r²SCAN predicts that orthorhombic RuTiHf [Imma] has a Drude plasma energy ħΩ_p of 2.96 eV, a root-mean-square Fermi velocity of 2.55 ×10⁵ m/s, an electrical resistivity times electron MFP of 16.3 ×10⁻¹⁶ Ω m², a min. plasma freq. of 2.62 eV, a maximum plasma frequency of 3.31 eV and a figure of merit ρλ along the optimal transport axis of 13.6 ×10⁻¹⁶ Ω m².

r²SCAN predicts that RhPd3Si4 [Pm] has a Drude plasma energy ħΩ_p of 4.62 eV, a root-mean-square Fermi velocity of 7.36 ×10⁵ m/s, an electrical resistivity times electron MFP of 17.5 ×10⁻¹⁶ Ω m², a min. plasma freq. of 3.38 eV, a maximum plasma frequency of 5.21 eV and a figure of merit ρλ along the optimal transport axis of 13.5 ×10⁻¹⁶ Ω m².

r²SCAN gives triclinic Al2Ga2Mg7 [P-1] a Drude plasma energy ħΩ_p of 5.13 eV, a root-mean-square Fermi velocity of 7.81 ×10⁵ m/s, an electrical resistivity times electron MFP of 15.5 ×10⁻¹⁶ Ω m², a min. plasma freq. of 4.73 eV, a maximum plasma frequency of 5.61 eV and a figure of merit ρλ along the optimal transport axis of 13.6 ×10⁻¹⁶ Ω m².

r²SCAN gives Ni2As [Cmc21] a Drude plasma energy ħΩ_p of 2.94 eV, a root-mean-square Fermi velocity of 3.53 ×10⁵ m/s, an electrical resistivity times electron MFP of 21.5 ×10⁻¹⁶ Ω m², a min. plasma freq. of 2.81 eV, a maximum plasma frequency of 3.10 eV and a figure of merit ρλ along the optimal transport axis of 19.6 ×10⁻¹⁶ Ω m².

r²SCAN+U gives orthorhombic CoNiMgO4 [Imma] a Drude plasma energy ħΩ_p of 0.47 eV, a root-mean-square Fermi velocity of 1.15 ×10⁵ m/s, an electrical resistivity times electron MFP of 271 ×10⁻¹⁶ Ω m², a min. plasma freq. of 0.43 eV, a maximum plasma frequency of 0.52 eV and a figure of merit ρλ along the optimal transport axis of 214 ×10⁻¹⁶ Ω m².

r²SCAN gives ErIrSn [P-62m] a Drude plasma energy ħΩ_p of 3.51 eV, a root-mean-square Fermi velocity of 3.80 ×10⁵ m/s, an electrical resistivity times electron MFP of 17.8 ×10⁻¹⁶ Ω m², a min. plasma freq. of 2.95 eV, a maximum plasma frequency of 4.43 eV and a figure of merit ρλ along the optimal transport axis of 11.1 ×10⁻¹⁶ Ω m².

r²SCAN predicts that hexagonal Pt5Y [P6/mmm] has a Drude plasma energy ħΩ_p of 5.27 eV, a root-mean-square Fermi velocity of 5.44 ×10⁵ m/s, an electrical resistivity times electron MFP of 10.2 ×10⁻¹⁶ Ω m², a min. plasma freq. of 4.63 eV, a maximum plasma frequency of 6.37 eV and a figure of merit ρλ along the optimal transport axis of 6.89 ×10⁻¹⁶ Ω m².

r²SCAN predicts that rhombohedral SnAg7Se6 [R3] has a Drude plasma energy ħΩ_p of 1.93 eV, a root-mean-square Fermi velocity of 2.09 ×10⁵ m/s, an electrical resistivity times electron MFP of 29.7 ×10⁻¹⁶ Ω m², a min. plasma freq. of 1.02 eV, a maximum plasma frequency of 2.25 eV and a figure of merit ρλ along the optimal transport axis of 22.5 ×10⁻¹⁶ Ω m².

r²SCAN gives orthorhombic Ir3Nd2Ge5 [Ibam] a Drude plasma energy ħΩ_p of 2.47 eV, a root-mean-square Fermi velocity of 3.66 ×10⁵ m/s, an electrical resistivity times electron MFP of 32.6 ×10⁻¹⁶ Ω m², a min. plasma freq. of 2.34 eV, a maximum plasma frequency of 2.61 eV and a figure of merit ρλ along the optimal transport axis of 30.4 ×10⁻¹⁶ Ω m².

r²SCAN gives Sr3La3Si4 [Amm2] a Drude plasma energy ħΩ_p of 0.65 eV, a root-mean-square Fermi velocity of 1.68 ×10⁵ m/s, an electrical resistivity times electron MFP of 220 ×10⁻¹⁶ Ω m², a min. plasma freq. of 0.48 eV, a maximum plasma frequency of 0.79 eV and a figure of merit ρλ along the optimal transport axis of 153 ×10⁻¹⁶ Ω m².

r²SCAN+rVV10 predicts that rhombohedral La8SiTe4S3 [R-3m] has a Drude plasma energy ħΩ_p of 2.70 eV, a root-mean-square Fermi velocity of 4.28 ×10⁵ m/s, an electrical resistivity times electron MFP of 30.9 ×10⁻¹⁶ Ω m², a min. plasma freq. of 1.96 eV, a maximum plasma frequency of 3.00 eV and a figure of merit ρλ along the optimal transport axis of 25.7 ×10⁻¹⁶ Ω m².

r²SCAN gives tetragonal SnInMg2 [P4/mmm] a Drude plasma energy ħΩ_p of 8.73 eV, a root-mean-square Fermi velocity of 13.6 ×10⁵ m/s, an electrical resistivity times electron MFP of 9.16 ×10⁻¹⁶ Ω m², a min. plasma freq. of 8.07 eV, a maximum plasma frequency of 9.04 eV and a figure of merit ρλ along the optimal transport axis of 8.74 ×10⁻¹⁶ Ω m².

r²SCAN predicts that orthorhombic InSc4S2 [Cmcm] has a Drude plasma energy ħΩ_p of 2.70 eV, a root-mean-square Fermi velocity of 2.98 ×10⁵ m/s, an electrical resistivity times electron MFP of 20.9 ×10⁻¹⁶ Ω m², a min. plasma freq. of 1.84 eV, a maximum plasma frequency of 3.39 eV and a figure of merit ρλ along the optimal transport axis of 13.6 ×10⁻¹⁶ Ω m².

r²SCAN predicts that orthorhombic BiP2O6 [Cmcm] has a Drude plasma energy ħΩ_p of 1.78 eV, a root-mean-square Fermi velocity of 5.94 ×10⁵ m/s, an electrical resistivity times electron MFP of 107 ×10⁻¹⁶ Ω m², a min. plasma freq. of 0.10 eV, a maximum plasma frequency of 3.08 eV and a figure of merit ρλ along the optimal transport axis of 36.3 ×10⁻¹⁶ Ω m².

r²SCAN predicts that rhombohedral Al7Cu2LaCa2 [R-3m] has a Drude plasma energy ħΩ_p of 3.95 eV, a root-mean-square Fermi velocity of 5.50 ×10⁵ m/s, an electrical resistivity times electron MFP of 18.4 ×10⁻¹⁶ Ω m², a min. plasma freq. of 3.19 eV, a maximum plasma frequency of 4.28 eV and a figure of merit ρλ along the optimal transport axis of 15.6 ×10⁻¹⁶ Ω m².

r²SCAN predicts that tetragonal Sn4AuPt3Sr2 [P-4m2] has a Drude plasma energy ħΩ_p of 4.60 eV, a root-mean-square Fermi velocity of 6.89 ×10⁵ m/s, an electrical resistivity times electron MFP of 16.8 ×10⁻¹⁶ Ω m², a min. plasma freq. of 3.19 eV, a maximum plasma frequency of 5.16 eV and a figure of merit ρλ along the optimal transport axis of 12.9 ×10⁻¹⁶ Ω m².